Within rev-vdW-DF2, arsenic telluride (As$_{2}$Te$_{3}$) (C2) is found to have a conventional cell volume of 598.2 Å³ and a number of atoms in the cell of 20.
CaMg2Ni2 (I4/mmm) was studied in SCAN, where its conventional cell volume equals 185.9 Å³ and its number of formula units Z equals 2.
LiMg2Pt (Fm-3m) was studied in PET-OMAD-S (machine-learned potential), where its conventional cell volume (16 atoms) equals 257.4 Å³.
Within PET-MAD-S 1.6 (machine-learned potential), In$_{2}$H$_{2}$Cl$_{3}$F (Fmmm) is found to have a conventional cell volume (Z = 4) of 700.2 Å³.
Within DFT (PBEsol), Cu$_{2}$SnSe$_{2}$Te (Imm2) is found to have a conventional cell volume (12 atoms) of 292.0 Å³ and a volume per atom of 24.33 Å³.
Within DFT (PBEsol), InAl$_{3}$B$_{2}$Sb$_{6}$ (P3m1) is found to have a conventional cell volume of 311.1 Å³ and a number of atoms in the cell of 12.
LuSc$_{3}$Ga$_{2}$Al$_{2}$O$_{12}$ (R3) was studied in DFT (PBE), where its conventional cell volume (hexagonal axes) equals 640.8 Å³ and its number of atoms in the cell equals 60.
Fr2TiCl6 (Fm-3m) was studied in r2SCAN meta-GGA, where its conventional cell volume equals 1163 Å³, its number of atoms in the cell equals 36 and its volume per atom equals 32.31 Å³.